First-principles data

Compound, Space group, Method, Bulk modulus [GPa]
Y3HfAl8, R3m, r2SCAN, 94